First-principles data

At the r2SCAN+rVV10 level, I4/mcm Ta2B(101) on P42/mnm TiO2(100) shows a shortest distance across the interface of 1.92 Å and a dipole-induced potential shift at the interface of -1.79 eV.
At the PBEsol level, tetragonal CuCsCl2 in P4/nmm shows a lowest zone-center optical phonon frequency (negative if imaginary) of -45.33 cm⁻¹, an average high-frequency dielectric constant of 3.715 and a polarization-averaged long-wavelength refractive index of 1.927.